Calculated properties

- FrLiMnSe2 (space group I-4m2): r²SCAN+rVV10 principal component of the electric field gradient at the francium site -8.84 ×10²¹ V/m², EFG asymmetry parameter η at the Fr site 0.00, principal component of the electric field gradient at the lithium site 0.012 ×10²¹ V/m², EFG asymmetry parameter η at the Li site 0.01, magnitude of the Li quadrupole coupling constant 0.012 MHz, highest pure quadrupole resonance frequency of lithium 0.006 MHz
- lithium cyanamide (space group I4/mmm, No. 139), electron carriers: HSE06 with spin–orbit coupling maximum power factor divided by relaxation time at 600 K with a Seebeck coefficient magnitude of at least 100 μV/K 16 ×10¹⁰ W/(m K² s)
- Rb₂FeSnBr₆ (rubidium iron tin bromide) (space group Immm, No. 71): r²SCAN+U+rVV10 shortest Fe–Br distance 2.60 Å, shortest Sn–Br distance 2.88 Å, shortest Rb–Br distance 3.87 Å
- Y3GaS6 (space group Cmc21): r²SCAN+rVV10 r2SCAN-BTE phonon thermal conductivity at 300 K, maximised over all directions 4.52 W/(m·K)
- barium borophosphate (space group P3₂21, No. 154), K_Ba center: r²SCAN with HSE06 band edges (remark: further charges may be stable) zero-phonon line (ZPL) for electron capture at q = 0 6.11 eV, relaxation energy for electron capture in charge state 0 1.36 eV, mean phonon energy ħω for electron capture at q = 0 80 meV, S (Huang–Rhys, lower bound) for e⁻ capture at q = 0 17.0, classical barrier for nonradiative electron capture in the 0 charge state 4.14 eV, PL band maximum ħω_max for radiative capture of a CBM electron in charge state 0 4.75 eV
- PbVBO₅ (space group P3₁21, No. 152): r²SCAN+rVV10 calculated density 5.62 g/cm³, decomposition energy ΔEd (compound minus competing phases) 45 meV atom⁻¹, cohesive energy 5.88 eV atom⁻¹
- monazite-type strontium selenate, neutral Va_Sr center, under strontium-rich conditions: DFT-r2SCAN ΔEf without atomic relaxation 13.04 eV, Δμ_tot 2 μB
- P6₃/mmc ScAl₃C₃(0001)/R3̄ CaPtF₆(011̄2) interface: r²SCAN+rVV10 ideal work of separation 2.93 J m⁻², shortest interatomic distance across the interface 1.98 Å
- AgCuPSe4 (space group I-4): r²SCAN+rVV10 ω_max 423 cm-1, first moment of the normalized phonon density of states 160 cm-1, Debye characteristic temperature from the first moment of the phonon spectrum 306 K, largest frequency gap in the phonon band structure 132 cm-1, zero-point energy 29.7 meV atom⁻¹, specific heat capacity at constant volume cV (T = 298 K) 0.314 J/(g K)
- intermetallic CaPt₂Al (space group P4/mmm, No. 123): MS-PBEl E_f -0.90 eV atom⁻¹
- KNiSbO4 (space group Cm): r²SCAN+U average volume per atom 14.4 A^3/atom
- Ag₂CdSnS₄ (silver cadmium tin sulfide) (space group Pc, No. 7): DFT-r2SCAN (remark: signs depend on the cell's orientation) second-order nonlinear coefficient d11 26.0 pm/V, second-order nonlinear coefficient d31 10.2 pm/V, second-order nonlinear coefficient d32 -10.0 pm/V, second-order nonlinear coefficient d12 -9.15 pm/V, second-order nonlinear coefficient d13 -5.28 pm/V, second-order nonlinear coefficient d33 3.72 pm/V
- BiAl₂S₄ (bismuth aluminum sulfide) (space group P4/nnc, No. 126), at a temperature of 300 K: DFT-r2SCAN cubic anharmonic force as a percentage of the harmonic force at classical thermal displacements 17, 4ph percentage of the scattering rate of heat-carrying modes 7, percentage contribution of tunneling to thermal conductivity 5
- MnGeO₂ (space group P2₁, No. 4): r²SCAN+U+rVV10 conduction-band mass along the layers 0.57 m₀, DOS effective mass md* of the conduction band 1.6 m₀, CB effective density of states at 300 K 5e+19 cm⁻³, CB1–CB2 separation within the CBM spin channel 0.01 eV, hole effective mass 1.6 m₀, hole effective mass parallel to the layers 1.2 m₀
- La2NiIr4As3 (space group P-4m2): DFT-r2SCAN (remark: metallic, and in good metals electrons carry most of the heat) Pugh ratio (K/G) 2.40, longitudinal elastic wave velocity (vl) 4.69 km/s, shear sound velocity 2.43 km/s, mean sound speed 2.72 km/s, θD 308 K, κ_min 0.77 W/(m·K)
- cubic gallium phosphide, Ru_Ga center, 1 out of 27: DFT-HSE06 (remark: doubtful) cell spin magnetic moment 1 μB
- PdSe (space group P42/m), (001) surface, ending in half a plane of Pd over 2 Se: DFT-r2SCAN vacuum work function 5.25 eV
- CuBS2 (space group P21), +1.5% uniaxial strain along [001]: DFT-r2SCAN (remark: doubtful) effective mass of electrons 0.92 m₀
- BaSiS₃ (space group C2/c, No. 15): r²SCAN+rVV10 electron mass in a direction 18° away from the perpendicular to the b–c plane 0.78 m₀, electron m* at 18° relative to the c axis 1.8 m₀, electron effective mass along b 4.3 m₀
- lutetium titanate (space group C2/m, No. 12): DFT-r2SCAN DOS effective mass md* of the conduction band 10 m₀, CB effective density of states at 300 K 8.1e+20 cm⁻³, CB1–CB2 separation 0.00 eV, hole effective mass 1.8 m₀, DOS effective mass m*_DOS (holes) 2.1 m₀, Nv at 300 K 7.6e+19 cm⁻³
- ZrTiS4 (space group P-3m1): r²SCAN+rVV10 calculated dE_g^dir/d ln V 3.95 eV, inverse volume compressibility 31.1 GPa
- La₃N₂S (space group P3̄m1, No. 164): DFT-r2SCAN B0 110 GPa
- intermetallic Sr₆PdPt (space group Amm2, No. 38): r²SCAN+rVV10 (remark: metallic, and in good metals electrons carry most of the heat) Pugh ratio (K/G) 1.82, longitudinal elastic wave velocity (vl) 2.85 km/s, shear sound velocity 1.61 km/s, mean sound speed 1.79 km/s, θD 158 K, κ_min 0.30 W/(m·K)
- Mg₃Cu₂Hg₂P₄ (magnesium copper mercury phosphide) (space group P3̄m1, No. 164): DFT-HSE06 density of states within about 0.4 eV of the Fermi energy 0.115 states/eV per atom
- Pm3̄n W(110)/I4̄2d AgAlTe₂(110) stack: r²SCAN+rVV10 with HSE06 band edges (remark: this method failed a lab check: a barrier's change between two metals on one substrate) Ec − EF at the interface 1.26 eV, EF − Ev at the interface 0.70 eV
- Sr₂La₂O₅ (strontium lanthanum oxide) (space group Cmce, No. 64): Boltzmann equation in r²SCAN coherence fraction κC/(κP + κC) at 300 K from r2SCAN BTE calculations 25.06 %, ratio of the largest to the smallest principal lattice thermal conductivity at 300 K calculated with r2SCAN 1.22, lowest directional κL at 300 K (r2SCAN) 1.88 W/(m·K), mean fractional phonon linewidth ⟨Γ/ω⟩ at T = 300 K from r²SCAN 4.7 %, Tr(κL)/3 at 300 K from DFT (r2SCAN) and the Boltzmann transport equation 2.15 W/(m·K)
- AgNi₂O₄ (silver nickel oxide) (space group R3̄m, No. 166): r²SCAN+U ωp 1.88 eV, r.m.s. Fermi speed 1.91 ×10⁵ m/s, ρλ 29.0 ×10⁻¹⁶ Ω m², minimum unscreened plasma frequency 1.85 eV, ωp,max 1.90 eV, product of resistivity and electron mean free path along the most favourable axis 28.3 ×10⁻¹⁶ Ω m²
- P4/mmm K2PtCl4(100) on C2/m BiSe2(10-1): r²SCAN+rVV10 ideal work of separation 0.33 J m⁻², shortest interatomic distance across the interface 3.16 Å, interfacial dipole energy -1.36 eV
- intermetallic Ca₆CuAu₃ (space group P2₁/m, No. 11): DFT-r2SCAN Ca 3d projected DOS at the Fermi level (states/eV per Ca atom) 0.56, Cu 3d projected DOS at the Fermi level (states/eV per Cu atom) 0.062, Au 5d projected DOS at the Fermi level (states/eV per Au atom) 0.037
- Ti₃Ta₃Al₂C₄ (titanium tantalum aluminum carbide) (space group P3m1, No. 156): GAM average volume per atom 12.6 A^3/atom
- europium hydride bromide (space group P4/nmm, No. 129), at a temperature of 300 K: DFT-r2SCAN 50% thermal conductivity accumulation frequency at 100 nm grain size 72 cm-1, 90% thermal conductivity accumulation frequency at 100 nm grain size 109 cm-1
- BaAu₃Ge (barium gold germanide) (space group P4/nmm, No. 129), (100) slab, BaAuGe termination above 2 Au: DFT-r2SCAN vacuum work function 2.99 eV